Computed values

r2SCAN predicts that Ti₄InBiN₂ in #187 has a K0 of 136 GPa.
r2SCAN gives Hf₄BC₂ in #63 a CIE 1976 lightness of 74, an a* of -3, a yellowness (b*) of 8 and a C*ab of 8.
HSE06 predicts that LuAl2Ga2N5 in R3m has a theoretical band gap of 3.4 eV.
r2SCAN+U predicts that (NH₄)₂NaVF₆ in #12 has an asymptotic Curie temperature of -0.48 K.
Boltzmann equation in r2SCAN+rVV10, with Ga's mass set to 114.8 predicts that Ga₂PbTe in #122 (temperature: 300, mass of: Ga, mass: 114.8) (remark: without scattering by electrons; metallic, and in good metals electrons carry most of the heat; the lattice part leaves out scattering by electrons, so may be too high) has a b-direction κph at 300 K from the Peierls–Boltzmann equation at the r²SCAN level, with one element assigned a different atomic mass of 3.75 W/m-K and a lattice thermal conductivity along the c axis at 300 K (BTE, r2SCAN, one element's mass modified) of 3.19 W/m-K.
r2SCAN+rVV10 gives WTeSe in P-6m2 a K0 of 46 GPa.
r2SCAN predicts that Li5AgS3 in C2/c has an E_above_hull of 17 meV per atom, an E_coh per atom of 3.44 eV/atom and a ρ of 2.72 g/cm^3.
r2SCAN predicts that BaPbBr in #166 has a ΔEf of -1.6 eV/atom.